Calculated properties

Compound	Symmetry	System	Functional	Remark	Surface energy per unit area [J/m2]
NaSnO(AsO$_{4}$)	C2/c	(1 0 0) facet	r2SCAN+rVV10	-	0.79
(0 0 1) Sn$_{2}$Te$_{5}$ surface	C2/m	top layer half a layer of Te, then Te and Sn	r2SCAN+rVV10	-	0.28
Ni2TaGa	Fm-3m	(110) surface, no spin	r2SCAN	-	2.09
La2ZnBi4	P-4m2	(001) surface	r2SCAN	-	0.77
(0 1 0) Rb$_{2}$PbS$_{3}$ surface	C2/m	-	r2SCAN	-	0.13
(0001) Ba$_{4}$Al$_{5}$ surface	P6$_{3}$/mmc	top layer Ba, then Al	r2SCAN	-	0.39
(1 0 1) Zn$_{2}$GeSiP$_{4}$ surface	I$\bar{4}$	-	r2SCAN	-	1.00
(1 1 0) ordered MgTe$_{0.75}$S$_{0.25}$ surface	Pmn2$_{1}$	top layer MgS, then MgTe	r2SCAN+rVV10	-	0.51
(1 2 0) ZnZrN$_{2}$ surface	Pna2$_{1}$	-	r2SCAN	-	1.65
(1 1 2) chalcopyrite BeSnAs$_{2}$ surface	I$\bar{4}$2d	-	r2SCAN	may be polar	0.88
(1 3 1) Cd$_{5}$ZnO$_{6}$ surface	C2/m	-	r2SCAN	-	0.73
Ta6Fe7	R-3m	(10-11) surface, 12.3 Å film	EAM (force field)	-	2.59